r2SCAN+rVV10 with HSE06 band edges predicts that interstitial B in molybdenite (molybdenum disulphide) (space group P63/mmc, #194) (remark: further charges may be stable) has a relaxation energy (hole capture at charge 0) of 0.13 eV, a mean phonon energy (hole capture at charge 0) of 25 meV, a lower bound on the Huang Rhys factor (hole capture at charge 0) of 5.1, a classical barrier to nonradiative capture (hole capture at charge 0) of 0.79 eV and an emission peak if radiative (hole capture at charge 0) of 0.64 eV.